First-principles data

[r²SCAN+rVV10] Cs4SiS4 (#137): field gradient Vzz (S) = 11.5 ×10²¹ V/m², field gradient's asymmetry (S) = 0.17, quadrupole coupling size (S) = 19.3 MHz, highest NQR line (S) = 9.71 MHz
[r2SCAN] Sc4Si2N (#139): field gradient Vzz (Si) = -1.57 ×10²¹ V/m², field gradient's asymmetry (Si) = 0.00, field gradient Vzz (N) = 3.10 ×10²¹ V/m², field gradient's asymmetry (N) = 0.00, quadrupole coupling size (N) = 1.53 MHz, highest NQR line (N) = 1.15 MHz
[r²SCAN+rVV10] RbRe3Cl10 (#12): field gradient Vzz (Rb) = 3.46 ×10²¹ V/m², field gradient's asymmetry (Rb) = 0.24, quadrupole coupling size (Rb) = 11.2 MHz, highest NQR line (Rb) = 5.65 MHz
[r²SCAN+U] K2CoCl4F2 (C2/m): field gradient Vzz (F) = 17.5 ×10²¹ V/m², field gradient's asymmetry (F) = 0.27